Simulation summary

Compound  Space group  Method  Result
C14H10CoN8O2  C2/m  r2SCAN+rVV10  Co 3d orbital occupancy per atom 7.2; occupied Co 3d band center relative to the valence band maximum -1.90 eV; C 2p orbital occupancy per atom 2.4; occupied C 2p band center relative to the valence band maximum -5.62 eV; O 2p orbital occupancy per atom 4.5; occupied O 2p band center relative to the valence band maximum -3.83 eV
BiIn2GaS6  P21/m  r2SCAN+rVV10  Ga 4s orbital occupancy per atom 1.0; occupied Ga 4s band center relative to the valence band maximum -7.08 eV; Ga 4p orbital occupancy per atom 1.6; S 3p orbital occupancy per atom 4.6; occupied S 3p band center relative to the valence band maximum -2.07 eV
cubic double perovskite Ba2BiO6Ta  -  r²SCAN  Ta 5d orbital occupancy per atom 2.4; occupied Ta 5d band center relative to the valence band maximum -4.68 eV; O 2p orbital occupancy per atom 5.1; occupied O 2p band center relative to the valence band maximum -3.20 eV
3R graphite (C)  -  r2SCAN+rVV10  C 2p orbital occupancy per atom 2.9; E_F-referenced center of mass of the occupied C 2p partial DOS -7.15 eV
HgCdSnSe4  I-4  r2SCAN+rVV10  Hg 5d orbital occupancy per atom 10; occupied Hg 5d band center relative to the valence band maximum -6.34 eV; Cd 4d orbital occupancy per atom 10; occupied Cd 4d band center relative to the valence band maximum -8.00 eV; Sn 5s orbital occupancy per atom 1.3; occupied Sn 5s band center relative to the valence band maximum -7.97 eV
Ce2Rb3Se6U  C2/m, #12  r2SCAN+rVV10  Rb 4p orbital occupancy per atom 6.0; occupied Rb 4p band center relative to the valence band maximum -12.16 eV; Ce 5d orbital occupancy per atom 1.7; Ce 4f orbital occupancy per atom 1.2; occupied Ce 4f band center relative to the valence band maximum -0.66 eV; U 6d orbital occupancy per atom 1.9
In7La2Mg12  P-3, #147  r²SCAN  In 5p orbital occupancy per atom 3.4; E_F-referenced center of mass of the occupied In 5p partial DOS -1.97 eV
Ba2CuGa5  Cmcm, #63  r²SCAN  Ga 4p orbital occupancy per atom 2.4; E_F-referenced center of mass of the occupied Ga 4p partial DOS -2.50 eV
SrIrIO6  P312  r²SCAN  Ir 5d orbital occupancy per atom 6.9; occupied Ir 5d band center relative to the valence band maximum -2.54 eV; I 5p orbital occupancy per atom 1.6; occupied I 5p band center relative to the valence band maximum -7.88 eV; O 2p orbital occupancy per atom 4.9; occupied O 2p band center relative to the valence band maximum -4.32 eV
AgGa2In5  Cmcm, #63  r²SCAN  Ga 4s orbital occupancy per atom 1.3; E_F-referenced center of mass of the occupied Ga 4s partial DOS -5.69 eV; Ga 4p orbital occupancy per atom 2.0; E_F-referenced center of mass of the occupied Ga 4p partial DOS -3.88 eV
La6CoPt2Br3  C2/m  r2SCAN+rVV10  La 5d orbital occupancy per atom 2.1; E_F-referenced center of mass of the occupied La 5d partial DOS -2.31 eV; La 4f orbital occupancy per atom 0.2; E_F-referenced center of mass of the occupied La 4f partial DOS -2.34 eV; Co 3d orbital occupancy per atom 7.9; E_F-referenced center of mass of the occupied Co 3d partial DOS -1.86 eV
Ca2CdO6Te  P21/c, #14  r²SCAN  Cd 4d orbital occupancy per atom 9.9; occupied Cd 4d band center relative to the valence band maximum -6.24 eV; Te 5s orbital occupancy per atom 0.7; occupied Te 5s band center relative to the valence band maximum -9.10 eV; Te 5p orbital occupancy per atom 1.2; occupied Te 5p band center relative to the valence band maximum -4.89 eV
BeGa2S4  I-42m, #121  r²SCAN  Ga 4s orbital occupancy per atom 0.9; occupied Ga 4s band center relative to the valence band maximum -7.13 eV; Ga 4p orbital occupancy per atom 1.6; S 3p orbital occupancy per atom 4.5; occupied S 3p band center relative to the valence band maximum -2.38 eV
Ge2La3Ni  Pnma, #62  r²SCAN  Ge 4s orbital occupancy per atom 1.4; E_F-referenced center of mass of the occupied Ge 4s partial DOS -8.05 eV; Ge 4p orbital occupancy per atom 3.1; E_F-referenced center of mass of the occupied Ge 4p partial DOS -1.85 eV
Sr3Ta6Si4O26  P-62m  r²SCAN  Ta 5d orbital occupancy per atom 2.3; occupied Ta 5d band center relative to the valence band maximum -3.69 eV; Si 3p orbital occupancy per atom 0.9; occupied Si 3p band center relative to the valence band maximum -4.42 eV; O 2p orbital occupancy per atom 5.0; occupied O 2p band center relative to the valence band maximum -2.44 eV
La4O12Zr3  P-1, #2  r²SCAN  O 2p orbital occupancy per atom 4.8; occupied O 2p band center relative to the valence band maximum -1.59 eV
Fe2Ge2Mn2TaV  P-4m2, #115  r²SCAN  Fe 3d orbital occupancy per atom 6.8; E_F-referenced center of mass of the occupied Fe 3d partial DOS -2.87 eV; Ge 4s orbital occupancy per atom 1.4; E_F-referenced center of mass of the occupied Ge 4s partial DOS -10.10 eV; Ge 4p orbital occupancy per atom 3.3; E_F-referenced center of mass of the occupied Ge 4p partial DOS -4.31 eV
BaCaCuGe3  Fmmm, #69  r²SCAN  Ba 5p orbital occupancy per atom 6.0; E_F-referenced center of mass of the occupied Ba 5p partial DOS -13.58 eV; Cu 3d orbital occupancy per atom 9.8; E_F-referenced center of mass of the occupied Cu 3d partial DOS -3.26 eV; Ge 4s orbital occupancy per atom 1.5; E_F-referenced center of mass of the occupied Ge 4s partial DOS -8.77 eV
C10H13NOS  P-1, #2  r2SCAN+rVV10  C 2p orbital occupancy per atom 2.8; occupied C 2p band center relative to the valence band maximum -5.13 eV; H 1s orbital occupancy per atom 0.7; occupied H 1s band center relative to the valence band maximum -5.77 eV; O 2p orbital occupancy per atom 4.3; occupied O 2p band center relative to the valence band maximum -5.46 eV
Mg4Pd3Pt  R-3m  r²SCAN  Pd 4d orbital occupancy per atom 9.7; E_F-referenced center of mass of the occupied Pd 4d partial DOS -3.24 eV; Pt 5d orbital occupancy per atom 9.4; E_F-referenced center of mass of the occupied Pt 5d partial DOS -3.38 eV
AgCo6P4  P-6m2, #187  r²SCAN  Co 3d orbital occupancy per atom 8.0; E_F-referenced center of mass of the occupied Co 3d partial DOS -2.31 eV; Ag 4d orbital occupancy per atom 9.7; E_F-referenced center of mass of the occupied Ag 4d partial DOS -5.49 eV; P 3p orbital occupancy per atom 3.7; E_F-referenced center of mass of the occupied P 3p partial DOS -5.69 eV
MoO6Sr2U  P21/c, #14  r2SCAN+U  U 6d orbital occupancy per atom 1.7; occupied U 6d band center relative to the valence band maximum -4.55 eV; U 5f orbital occupancy per atom 2.6; occupied U 5f band center relative to the valence band maximum -2.05 eV; Mo 4d orbital occupancy per atom 4.1; occupied Mo 4d band center relative to the valence band maximum -2.92 eV
Co2InSc3  P4/mmm, #123  r²SCAN  In 5p orbital occupancy per atom 2.5; E_F-referenced center of mass of the occupied In 5p partial DOS -2.56 eV
Cu9In2Sc  R-3m, #166  r²SCAN  In 5p orbital occupancy per atom 2.6; E_F-referenced center of mass of the occupied In 5p partial DOS -3.78 eV
CaInPd2  P63/mmc, #194  r²SCAN  Pd 4d orbital occupancy per atom 9.5; E_F-referenced center of mass of the occupied Pd 4d partial DOS -2.90 eV; In 5s orbital occupancy per atom 1.4; E_F-referenced center of mass of the occupied In 5s partial DOS -5.74 eV; In 5p orbital occupancy per atom 2.2; E_F-referenced center of mass of the occupied In 5p partial DOS -2.78 eV
In3Mg3Pd  P63/mmc, #194  r²SCAN  Pd 4d orbital occupancy per atom 9.5; E_F-referenced center of mass of the occupied Pd 4d partial DOS -3.70 eV; In 5s orbital occupancy per atom 1.3; E_F-referenced center of mass of the occupied In 5s partial DOS -5.41 eV; In 5p orbital occupancy per atom 2.4; E_F-referenced center of mass of the occupied In 5p partial DOS -3.06 eV
ordered CoIn0.2Al0.8  P4/mmm, #123  r²SCAN  Al 3p orbital occupancy per atom 2.3; E_F-referenced center of mass of the occupied Al 3p partial DOS -4.26 eV
La2PdAl10  I4/mmm  r²SCAN  Al 3p orbital occupancy per atom 2.1; E_F-referenced center of mass of the occupied Al 3p partial DOS -3.48 eV
CoCuGe2Y  I-4m2, #119  r²SCAN  Ge 4s orbital occupancy per atom 1.4; E_F-referenced center of mass of the occupied Ge 4s partial DOS -9.50 eV; Ge 4p orbital occupancy per atom 3.2; E_F-referenced center of mass of the occupied Ge 4p partial DOS -3.66 eV
Gd4S12Si3  R3c, #161  r²SCAN  Gd 5d orbital occupancy per atom 1.7; Gd 4f orbital occupancy per atom 7.1; occupied Gd 4f band center relative to the valence band maximum -4.68 eV; Si 3p orbital occupancy per atom 2.2; S 3p orbital occupancy per atom 4.7; occupied S 3p band center relative to the valence band maximum -2.34 eV
C12H12Cl2GaN  P21, #4  r2SCAN+rVV10  N 2p orbital occupancy per atom 3.2; occupied N 2p band center relative to the valence band maximum -5.38 eV; H 1s orbital occupancy per atom 0.7; occupied H 1s band center relative to the valence band maximum -5.43 eV; Ga 4s orbital occupancy per atom 0.9; occupied Ga 4s band center relative to the valence band maximum -7.13 eV
Zr3NiRhPdAl3  P-6  r²SCAN  Pd 4d orbital occupancy per atom 9.2; E_F-referenced center of mass of the occupied Pd 4d partial DOS -3.91 eV; Al 3p orbital occupancy per atom 2.4; E_F-referenced center of mass of the occupied Al 3p partial DOS -2.83 eV